Compound  Space group  Case  Theory  Remark  Result
Ca2Ge4Zr3  P41212  -  r²SCAN, with the LDA for the positron  -  defect-free positron lifetime τ_bulk 183 ps
Ca2NF  R-3m  -  DFT (r2SCAN)  -  heat of formation -2.3 eV per atom
NiO12Sb3Sr4  Im-3m  -  r²SCAN+U  -  number of 2p electrons per oxygen atom in filled states 5.1; O 2p-band center vs. E_F (occupied states) -5.44 eV
LaPt4Y2  Immm  -  DFT (r2SCAN)  -  principal component of the electric field gradient at the lanthanum site 7.02 ×10²¹ V/m²; η of the EFG at La 0.11; magnitude of e²qQ/h at the La site 35.0 MHz; highest ν_NQR(La) 7.48 MHz; principal component of the electric field gradient at the yttrium site -2.69 ×10²¹ V/m²; η of the EFG at Y 0.31
(0 0 1) AlCaPt surface  Pnma  terminated by Ca over Pt  DFT (r2SCAN)  -  specific surface energy 1.2 J/m2
a-Hf0.76Ti0.13La0.11O1.945  -  -  r²SCAN+rVV10  a learned potential made the glass  mass density ρ_m 8.47 g cm⁻³
Ru(0001) (P63/mmc) deposited on ZnF2(101) (P42/mnm)  -  -  r²SCAN+rVV10  -  shortest interatomic distance across the interface 2.15 Å; interfacial dipole shift -0.678 eV
C26H22N4O2  P-1  -  r²SCAN+rVV10  -  stiffness coefficient c45 -3.9 GPa; stiffness coefficient c46 2.1 GPa; stiffness coefficient c56 -5.7 GPa